Calculated properties

crystal & space group & case & functional & remark & result \\
\hline
C₈H₇SbO₂ & P2₁, No. 4 & - & DFT-r2SCAN & - & relative permittivity ε_r (electronic contribution, averaged over directions) 3.239; zero-frequency electronic refractive index (directional average) 1.800 \\
Rb2TlInTe2 & Pm & - & DFT-PBEsol & doubtful & relative permittivity ε_r (electronic contribution, averaged over directions) 7.363; zero-frequency electronic refractive index (directional average) 2.713 \\
rubidium sodium hydride (Rb₅NaH₆) & P6̄2m, No. 189 & - & DFT-r2SCAN & - & relative permittivity ε_r (electronic contribution, averaged over directions) 2.737; zero-frequency electronic refractive index (directional average) 1.654; n_e − n_o 0.015 \\
SrCaAlTaO6 & F-43m & - & DFT-PBEsol & - & relative permittivity ε_r (electronic contribution, averaged over directions) 4.404; zero-frequency electronic refractive index (directional average) 2.098; n_e − n_o 0.000 \\
NbSbP₂O₁₀ & P4mm, No. 99 & biaxially strained by +1.6% in the (001) plane & DFT-r2SCAN & - & relative permittivity ε_r (electronic contribution, averaged over directions) 3.756; zero-frequency electronic refractive index (directional average) 1.938 \\
CsIn2NbTe4 & I-42m & - & DFT-PBEsol & doubtful & relative permittivity ε_r (electronic contribution, averaged over directions) 10.15; zero-frequency electronic refractive index (directional average) 3.186 \\
magnesium sulfide (MgS₂) & Pa3̄, No. 205 & - & DFT-PBEsol & - & relative permittivity ε_r (electronic contribution, averaged over directions) 5.950; zero-frequency electronic refractive index (directional average) 2.439; n_e − n_o 0.000 \\
hafnium rhodium phosphide (HfRhP) & F4̄3m, No. 216 & - & DFT-PBEsol & doubtful & relative permittivity ε_r (electronic contribution, averaged over directions) 16.00; zero-frequency electronic refractive index (directional average) 4.000 \\
B4P3As & I-42m & - & EV93 & - & relative permittivity ε_r (electronic contribution, averaged over directions) 9.245; zero-frequency electronic refractive index (directional average) 3.041 \\
Ca₂H₃Br & P3̄m1, No. 164 & - & DFT-r2SCAN & - & relative permittivity ε_r (electronic contribution, averaged over directions) 4.376; zero-frequency electronic refractive index (directional average) 2.092; n_e − n_o -0.126 \\
AuPbTeF & P4/nmm, No. 129 & pressure: 6 GPa & DFT-PBEsol & doubtful: two programs disagree under PBEsol & relative permittivity ε_r (electronic contribution, averaged over directions) 17.74; zero-frequency electronic refractive index (directional average) 4.212 \\
scandium yttrium gallium oxide (Sc₆YGaO₁₂) & R3̄, No. 148 & - & r²SCAN+D3(BJ) & - & relative permittivity ε_r (electronic contribution, averaged over directions) 4.175; zero-frequency electronic refractive index (directional average) 2.043; n_e − n_o -0.009 \\